DFT results

GGA-PBEsol gives rhombohedral tetraaluminium tricarbide a conventional cell volume (hexagonal axes, 21 atoms) of 241.0 Å³ and a volume per atom of 11.47 Å³. r²SCAN predicts that Sr2MgCdAl8 (Immm) has a conventional cell volume of 540.7 Å³ and a number of formula units Z of 2. r²SCAN gives BaYZn2Ge2 (P-3m1) a conventional cell volume of 141.7 Å³ and a number of formula units Z of 1. SevenNet-0 (machine-learned potential) gives Nb3CN2 (Ima2) a conventional cell volume of 288.5 Å³, a number of formula units Z of 4 and a volume per atom of 12.02 Å³. GGA-PBEsol predicts that BaIn2O4 (P21/m) has a conventional cell volume (Z = 2) of 218.3 Å³. r2SCAN+rVV10 predicts that rock salt chromium(III) nitride has a conventional cell volume (Z = 4) of 70.56 Å³ and a volume per atom of 8.820 Å³. r²SCAN predicts that B4O5F2 (Pna21) has a conventional cell volume of 373.6 Å³ and a number of formula units Z of 4. PET-OMat-S (machine-learned potential) gives ZnCu4 (C2/m) a conventional cell volume (Z = 2) of 122.7 Å³. SevenNet-0 (machine-learned potential) predicts that Au3Ag4In5 (Cm) has a conventional cell volume (Z = 2) of 505.3 Å³ and a volume per atom of 21.05 Å³. r²SCAN predicts that Zn3Ru8Te19 (Pmn21) has a conventional cell volume of 1436 Å³, a number of atoms in the cell of 60 and a volume per atom of 23.93 Å³. r²SCAN predicts that Zn5SeTe4 (I-4m2) has a conventional cell volume of 547.0 Å³, a number of formula units Z of 2 and a volume per atom of 27.35 Å³. vdW-DF-C09 predicts that CeMg2Si2-type BaPd2As2 has a conventional cell volume of 106.4 Å³ and a number of formula units Z of 1. r²SCAN predicts that Gd3Ni2Hg2 (Cmmm) has a conventional cell volume (Z = 2) of 309.0 Å³. GGA-PBEsol gives TiVO4 (Pmn21) a conventional cell volume (Z = 2) of 193.1 Å³ and a volume per atom of 16.09 Å³. HSE06+D3 gives PdSe2Br2Cl4 (P-1) a conventional cell volume (Z = 1) of 271.3 Å³. rev-vdW-DF2 gives ZrNBr (Pmmn) a conventional cell volume (Z = 2) of 129.7 Å³. r²SCAN gives MgHfZr2N4 (P42/mmc) a conventional cell volume of 184.8 Å³, a number of formula units Z of 2 and a volume per atom of 11.55 Å³. PET-OMAD-S (machine-learned potential) predicts that RuPSe (P21/c) has a conventional cell volume of 192.3 Å³ and a number of atoms in the cell of 12. r2SCAN+rVV10 gives Rb2PdS2 (Immm) a conventional cell volume (Z = 2) of 258.5 Å³. LDA gives ScAlN2 (P4/mmm) a conventional cell volume of 38.71 Å³ and a number of formula units Z of 1. GGA-PBEsol gives CeO (R3m) (remark: not the ground state) a conventional cell volume (hexagonal axes) of 236.0 Å³, a number of atoms in the cell of 12 and a volume per atom of 19.67 Å³. PET-OMat-S (machine-learned potential) predicts that TiTa2C3 (I4/mmm) has a conventional cell volume of 131.1 Å³, a number of atoms in the cell of 12 and a volume per atom of 10.92 Å³. r²SCAN gives GaAl2 (I4/mmm) a conventional cell volume (Z = 4) of 201.5 Å³. rVV10 gives CeHI2 (R3m) a conventional cell volume (hexagonal axes, 12 atoms) of 351.5 Å³. GGA-PBE predicts that O3-LiVO2 has a conventional cell volume (hexagonal axes, 12 atoms) of 105.8 Å³. r2SCAN+U gives Ba4Mn3O9 (P-6m2) a conventional cell volume (16 atoms) of 242.6 Å³. GGA-PBEsol predicts that AuSn (P4/mmm) has a conventional cell volume of 42.38 Å³ and a number of atoms in the cell of 2. r²SCAN gives lithium tetrathioantimonate (Li3SbS4) (I-42m) a conventional cell volume of 348.8 Å³ and a number of atoms in the cell of 16. r²SCAN gives Ti3NbAu2C2 (P3m1) a conventional cell volume (8 atoms) of 113.0 Å³. r²SCAN predicts that KScHf2O6 (I-42m) has a conventional cell volume (Z = 2) of 252.5 Å³ and a volume per atom of 12.63 Å³. r2SCAN+rVV10 gives Zn3Ga4Hf8N8S2Cl4 (P-3) a conventional cell volume of 972.1 Å³, a number of atoms in the cell of 58 and a volume per atom of 16.76 Å³. r²SCAN gives Co2Ni5 (C2/c) a conventional cell volume of 296.0 Å³, a number of atoms in the cell of 28 and a volume per atom of 10.57 Å³.